First-principles data

r²SCAN+rVV10 gives amorphous Hf0.31La0.24Sr0.24Al0.21O1.54 (remark: a learned potential made the glass) a lattice vibrational entropy at 300 K of 2.69 k_B per atom and a zero-point energy per atom of 63.2 meV/atom. r2SCAN meta-GGA predicts that Tm2Cu2In [P4/mbm] has an isochoric heat capacity CV at T = 50 K of 59.5 J/(mol K), an isochoric heat capacity CV at T = 100 K of 100.0 J/(mol K), an isochoric heat capacity CV at T = 200 K of 117.5 J/(mol K), an isochoric heat capacity CV at T = 298 K of 121.5 J/(mol K), an isochoric heat capacity CV at T = 600 K of 124.0 J/(mol K) and an isochoric heat capacity CV at T = 1000 K of 124.5 J/(mol K). r²SCAN+rVV10 predicts that Ba5P5I3 [No. 12] has a phonon contribution to the entropy (T = 50 K) of 112 J/(mol K), a phonon contribution to the entropy (T = 100 K) of 254 J/(mol K), a phonon contribution to the entropy (T = 200 K) of 441 J/(mol K), a phonon contribution to the entropy (T = 298 K) of 560 J/(mol K), a phonon contribution to the entropy (T = 600 K) of 780 J/(mol K) and a phonon contribution to the entropy (T = 1000 K) of 944 J/(mol K). r2SCAN meta-GGA predicts that TaVW [Imma] has an E above hull of 12 meV/atom, an energy of cohesion of 7.01 eV/atom, a density of states at the Fermi energy of 0.44 per eV per atom, a Sommerfeld parameter γ from the bare DOS at EF of 3.09 mJ/(mol K²), a calculated density of 14.31 g/cm³ and a ΔEf with SOC of -0.138 eV/atom. r2SCAN meta-GGA predicts that BiAg3Ca4 [No. 166] has an E above hull of 65 meV/atom, an energy of cohesion of 2.88 eV/atom, a density of states at the Fermi energy of 0.39 per eV per atom, a Sommerfeld parameter γ from the bare DOS at EF of 7.44 mJ/(mol K²), a calculated density of 5.38 g/cm³ and a ΔEf with SOC of -0.473 eV/atom. r2SCAN meta-GGA gives GaRuO4 [P21/c] a phonon contribution to the entropy (T = 50 K) of 3.6 J/(mol K), a phonon contribution to the entropy (T = 100 K) of 18.6 J/(mol K), a phonon contribution to the entropy (T = 200 K) of 59.4 J/(mol K), a phonon contribution to the entropy (T = 298 K) of 98.4 J/(mol K), a phonon contribution to the entropy (T = 600 K) of 186.0 J/(mol K) and a phonon contribution to the entropy (T = 1000 K) of 258.6 J/(mol K). r2SCAN meta-GGA predicts that Mo5V4Hf [No. 123] has an E above hull of 75 meV/atom, an energy of cohesion of 5.39 eV/atom, a density of states at the Fermi energy of 0.88 per eV per atom, a Sommerfeld parameter γ from the bare DOS at EF of 20.7 mJ/(mol K²), a calculated density of 9.51 g/cm³ and a ΔEf with SOC of -0.071 eV/atom. r²SCAN+U gives V3Na5Cl12 [No. 189] an E above hull of 4 meV/atom, a density of states at the Fermi energy of 0.32 per eV per atom, a Sommerfeld parameter γ from the bare DOS at EF of 15.2 mJ/(mol K²) and a calculated density of 2.63 g/cm³. r²SCAN+rVV10 gives Ga2TeSeS [No. 9] an isochoric heat capacity CV at T = 50 K of 43.5 J/(mol K), an isochoric heat capacity CV at T = 100 K of 78.5 J/(mol K), an isochoric heat capacity CV at T = 200 K of 107.5 J/(mol K), an isochoric heat capacity CV at T = 298 K of 116.0 J/(mol K), an isochoric heat capacity CV at T = 600 K of 122.5 J/(mol K) and an isochoric heat capacity CV at T = 1000 K of 124.0 J/(mol K). r²SCAN+rVV10 predicts that NbLa3Sb5 [No. 193] has an E above hull of 42 meV/atom, an energy of cohesion of 4.80 eV/atom, a density of states at the Fermi energy of 0.43 per eV per atom, a Sommerfeld parameter γ from the bare DOS at EF of 9.09 mJ/(mol K²), a calculated density of 7.47 g/cm³ and a ΔEf with SOC of -1.092 eV/atom. r2SCAN meta-GGA predicts that Sr4Pd2Pt [R-3m] has an E above hull of 76 meV/atom, an energy of cohesion of 3.59 eV/atom, a density of states at the Fermi energy of 0.41 per eV per atom, a Sommerfeld parameter γ from the bare DOS at EF of 6.72 mJ/(mol K²), a calculated density of 6.17 g/cm³ and a ΔEf with SOC of -0.554 eV/atom. r2SCAN meta-GGA gives cubic zirconium oxysulfide (ZrOS) a phonon contribution to the entropy (T = 50 K) of 3.0 J/(mol K), a phonon contribution to the entropy (T = 100 K) of 13.8 J/(mol K), a phonon contribution to the entropy (T = 200 K) of 40.8 J/(mol K), a phonon contribution to the entropy (T = 298 K) of 63.3 J/(mol K), a phonon contribution to the entropy (T = 600 K) of 110.4 J/(mol K) and a phonon contribution to the entropy (T = 1000 K) of 147.3 J/(mol K).